According to r2SCAN+rVV10 with HSE06 band edges, v_Hg in cubic ordered Hg0.25Cd0.75Te (P-43m, #215) (in the growth limit that most favours this defect) (remark: further charges may be stable) has a defect formation enthalpy with the Fermi energy at midgap of 1.23 eV.
At the DFT-r2SCAN level, BaSr2In (Immm) shows a principal EFG component V_zz at the Sr site of 4.32 ×10²¹ V/m², an unsigned quadrupole coupling constant (QCC) of Sr of 31.9 MHz and a highest NQR transition frequency for Sr of 5.31 MHz.